r2SCAN+rVV10 predicts that the Nb(110)–baddeleyite-type HfO$_{2}$(001) interface (remark: this method failed a lab check: a work of adhesion's change between two substrates) has an interfacial work of separation of 2.32 J/m2, a W$_{ad}$ (capped at 2γ_metal) of 2.32 J/m2 and an equilibrium contact angle of 93.7 deg.
r2SCAN+rVV10 gives Cs1 Ni1 Se3 U1 in Cmcm, no. 63 a Ni 3d projected DOS at the Fermi level (states/eV per Ni atom) of 0.59, a U 6d projected DOS at the Fermi level (states/eV per U atom) of 0.10, a U 5f projected DOS at the Fermi level (states/eV per U atom) of 0.98 and a Se 4p projected DOS at the Fermi level (states/eV per Se atom) of 0.074.
GGA-PBEsol gives Ga1 Mg1 O1 P1 in Pca2$_{1}$, no. 29 an average electron effective mass of 0.23 m0.
r2SCAN+rVV10 predicts that ilmenite-type CaSnO$_{3}$(10-14) grown on cubic ScF$_{3}$(110) has an interfacial work of separation of 1.67 J/m2, a d$_{min}$ (film–substrate) of 2.04 Å and an interfacial dipole energy of -2.62 eV.